Simulation summary

Ta4NiIr7 (C2/m), +1% biaxial strain in the (001) plane / r2SCAN+rVV10+SOC / density of states within about 0.4 eV of the Fermi energy 0.537 states/eV per atom / total energy per atom referenced to zero strain 4.711 meV per atom / direction-averaged in-plane stress σip (positive for tension) 4.951 GPa
tetragonal La8 P1 Sn5 (I-4, tetragonal), neutral vacant lanthanum site (9-fold site), 28-atom cell / HSE06 / density of states within about 0.4 eV of the Fermi energy 0.412 states/eV per atom
rhombohedral Ca4 O6 Ru1 (R-3c, rhombohedral) / TM / density of states within about 0.4 eV of the Fermi energy 0.200 states/eV per atom / spin polarization near EF -90.81 % / maximum local spin moment 1.400 μ_B
tetragonal P1 Zr2 (P4/nmm, tetragonal) / vdW-DF3-opt2 / density of states within about 0.4 eV of the Fermi energy 0.599 states/eV per atom
Ni3Ti-type TiPt3, +2% biaxial strain in the (0001) plane / PBEsol (remark: doubtful: the average over energy may be far from the value at the Fermi level itself, and can even change the other way) / density of states within about 0.4 eV of the Fermi energy 0.589 states/eV per atom
TiVSn2Se8 (P1), I substituting for Se (site 6 of 8), 1 in 16 / r2SCAN+D3(BJ) / density of states within about 0.4 eV of the Fermi energy 0.301 states/eV per atom / spin polarization near EF 34.32 % / M_tot per cell 2.785 μ_B / maximum local spin moment 1.559 μ_B
Zr2Cu2Si2AsP (P4mm), neutral P vacancy, 32-atom cell / r2SCAN / density of states within about 0.4 eV of the Fermi energy 0.215 states/eV per atom
tetragonal Cu1 F6 Ni1 Tl2 (P4/mmm, tetragonal), zinc-for-thallium substitution, 1 in 6 / HSE06 (remark: not the ground state; doubtful: the cell isn't fully relaxed) / density of states within about 0.4 eV of the Fermi energy 0.063 states/eV per atom / spin polarization near EF -100 % / M_tot per cell 8 μ_B / maximum local spin moment 1.807 μ_B
cubic Ge1 Pd1 Te1 (P2_13, cubic), neutral vacant palladium site, 24-atom cell / r2SCAN / density of states within about 0.4 eV of the Fermi energy 0.326 states/eV per atom
monoclinic As2 B1 Ga3 N2 (Cm, monoclinic), neutral interstitial arsenic, 32-atom cell / vdW-DF-cx / density of states within about 0.4 eV of the Fermi energy 0.121 states/eV per atom
ZrCrSi4C6 (Pmm2), -1% uniaxial strain along [001] / SCAN / density of states within about 0.4 eV of the Fermi energy 0.135 states/eV per atom / spin polarization near EF 61.39 % / maximum local spin moment 2.090 μ_B
Hf3TaS2Te5Se (Pm), -1.5% biaxial strain in the (010) plane / LDA / density of states within about 0.4 eV of the Fermi energy 0.409 states/eV per atom
orthorhombic Fe11 Si1 (Cmmm, orthorhombic), at 9 GPa / r2SCAN / density of states within about 0.4 eV of the Fermi energy 0.583 states/eV per atom / spin polarization near EF -32.17 % / maximum local spin moment 2.640 μ_B
TaNbN2 (Pmma), 1 + 1 superlattice / WC / density of states within about 0.4 eV of the Fermi energy 0.198 states/eV per atom
trigonal Ga6 N1 Ta10 (P-31m, trigonal), aluminum-for-gallium substitution, 1 in 12 / PBEsol (remark: doubtful: the average over energy may be far from the value at the Fermi level itself, and can even change the other way) / density of states within about 0.4 eV of the Fermi energy 0.406 states/eV per atom
trigonal Ge4 Ni5 Pd1 Pt1 (P3m1, trigonal), aluminum-for-germanium substitution (8-fold site), 1 in 12 / rev-vdW-DF2 / density of states within about 0.4 eV of the Fermi energy 0.546 states/eV per atom